At the r²SCAN+rVV10 level, C3H12BN [P21/c] shows an energy above hull of 174 meV/atom, a cohesive energy of 3.88 eV/atom and a density of 0.90 g/cm³.
According to DFT-r2SCAN, CaYPS [R3m] has an energy above hull of 84 meV/atom, a cohesive energy of 5.22 eV/atom and a density of 3.42 g/cm³.
At the DFT-r2SCAN level, CuScSe2 [P21/c] shows an energy above hull of 0.0 meV/atom, a cohesive energy of 4.54 eV/atom and a density of 5.33 g/cm³. Experimentally, CuScSe2 (trigonal, P-3) has a density of 5.39 g/cm³ (X-ray).
According to DFT-r2SCAN, ZnTiF6 [Fm-3m] has an energy above hull of 8 meV/atom, a cohesive energy of 4.70 eV/atom and a density of 3.24 g/cm³.
According to r²SCAN+rVV10, TlLa2CuS4 [Cmcm] has an energy above hull of 25 meV/atom, a cohesive energy of 5.11 eV/atom, a density of 5.47 g/cm³ and a formation energy with spin-orbit coupling of -1.686 eV/atom.
According to r²SCAN+rVV10, KLiIBr [P3m1] has an energy above hull of 77 meV/atom, a cohesive energy of 3.01 eV/atom, a density of 3.01 g/cm³ and a formation energy with spin-orbit coupling of -1.629 eV/atom.
At the r²SCAN+U level, Mg2TaVO6 [P21/m] shows an energy above hull of 91 meV/atom, a density of 6.04 g/cm³ and a formation energy with spin-orbit coupling of -2.932 eV/atom.
According to DFT-r2SCAN, RaGdF5 [C2/c] has an energy above hull of 0.0 meV/atom, a cohesive energy of 5.70 eV/atom, a density of 7.03 g/cm³ and a formation energy with spin-orbit coupling of -4.288 eV/atom.
According to r²SCAN+rVV10, Cs3PaSe4 [Cmmm] has an energy above hull of 0.0 meV/atom, a cohesive energy of 4.05 eV/atom, a density of 5.07 g/cm³ and a formation energy with spin-orbit coupling of -1.555 eV/atom.
At the r²SCAN+U level, KCe2Br7 [Cmmm] shows an energy above hull of 70 meV/atom and a density of 3.67 g/cm³.
At the r²SCAN+rVV10 level, Ba2GaTiS5 [Cmc21] shows an energy above hull of 46 meV/atom, a cohesive energy of 4.90 eV/atom and a density of 4.20 g/cm³.
According to r²SCAN+U+rVV10, Fe2CrCl8 [Cm] has an energy above hull of 114 meV/atom and a density of 2.70 g/cm³.
At the r²SCAN+rVV10 level, C9H10N2S [P-1] shows an energy above hull of 184 meV/atom, a cohesive energy of 4.83 eV/atom and a density of 1.48 g/cm³.
According to r²SCAN+rVV10, PaOSI [R3m] has an energy above hull of 13 meV/atom, a cohesive energy of 5.89 eV/atom, a density of 7.21 g/cm³ and a formation energy with spin-orbit coupling of -2.340 eV/atom.
According to r²SCAN+rVV10, Ra4US6 [R-3c] has an energy above hull of 0.0 meV/atom, a cohesive energy of 5.05 eV/atom, a density of 6.35 g/cm³ and a formation energy with spin-orbit coupling of -2.214 eV/atom.
According to r²SCAN+rVV10, Ni(SCN)2 [C2/m] has an energy above hull of 313 meV/atom, a cohesive energy of 5.05 eV/atom and a density of 2.66 g/cm³.
According to DFT-r2SCAN, Li3RhO3 [R-3] has an energy above hull of 33 meV/atom, a cohesive energy of 4.30 eV/atom and a density of 4.56 g/cm³.
According to DFT-r2SCAN, KMnCrSe3 [P21/m] has an energy above hull of 21 meV/atom, a cohesive energy of 3.60 eV/atom and a density of 4.30 g/cm³.
According to DFT-r2SCAN, Na2Ca2OsO6 [C2/m] has an energy above hull of 60 meV/atom, a cohesive energy of 4.97 eV/atom, a density of 4.44 g/cm³ and a formation energy with spin-orbit coupling of -2.114 eV/atom.
At the DFT-r2SCAN level, Ba2TiVS6 [P-3m1] shows an energy above hull of 28 meV/atom, a cohesive energy of 4.90 eV/atom and a density of 4.15 g/cm³.
At the r²SCAN+rVV10 level, Rb3Bi2SbTe6 [C2/m] shows an energy above hull of 1 meV/atom, a cohesive energy of 2.80 eV/atom, a density of 5.72 g/cm³ and a formation energy with spin-orbit coupling of -0.640 eV/atom.
At the r²SCAN+rVV10 level, Cs6AgCl5 [C2/m] shows an energy above hull of 80 meV/atom, a cohesive energy of 3.07 eV/atom and a density of 3.49 g/cm³.
According to DFT-r2SCAN, Cd7(HPO4)2(PO4)2(SeO3)2 [P21/c] has an energy above hull of 0.0 meV/atom, a cohesive energy of 4.27 eV/atom and a density of 4.84 g/cm³.
At the r²SCAN+rVV10 level, Na4Sr2GeP4 [Cc] shows an energy above hull of 0.0 meV/atom, a cohesive energy of 3.19 eV/atom and a density of 2.83 g/cm³.
According to r²SCAN+rVV10, KTaOBr4 [C2] has an energy above hull of 0.0 meV/atom, a cohesive energy of 4.34 eV/atom, a density of 4.93 g/cm³ and a formation energy with spin-orbit coupling of -1.759 eV/atom.
According to r²SCAN+rVV10, TlHgCdCl5 [C2/c] has an energy above hull of 55 meV/atom, a cohesive energy of 2.50 eV/atom, a density of 5.14 g/cm³ and a formation energy with spin-orbit coupling of -1.099 eV/atom.
At the r²SCAN+rVV10 level, BaSrSbI [R3m] shows an energy above hull of 47 meV/atom, a cohesive energy of 3.69 eV/atom, a density of 4.62 g/cm³ and a formation energy with spin-orbit coupling of -1.575 eV/atom.
At the r²SCAN+rVV10 level, C10H9CuN2O8 [P-1] shows an energy above hull of 172 meV/atom, a cohesive energy of 5.08 eV/atom and a density of 2.14 g/cm³.
According to DFT-r2SCAN, SrCa(OH)2Cl2 [P3m1] has an energy above hull of 13 meV/atom, a cohesive energy of 4.44 eV/atom and a density of 2.81 g/cm³.
At the r²SCAN+rVV10 level, NaSbTeS [R3m] shows an energy above hull of 41 meV/atom, a cohesive energy of 3.01 eV/atom, a density of 4.75 g/cm³ and a formation energy with spin-orbit coupling of -0.622 eV/atom.
At the r²SCAN+rVV10 level, BaCa3Br8 [R-3m] shows an energy above hull of 55 meV/atom, a cohesive energy of 4.04 eV/atom and a density of 3.61 g/cm³.
At the DFT-r2SCAN level, K2Sm2IrO7 [R-3c] (remark: 4f levels left out) shows an energy above hull of 0.0 meV/atom, a density of 6.56 g/cm³, a net moment without 4f moments of 0.00 μB per formula unit and a formation energy with spin-orbit coupling of -2.313 eV/atom.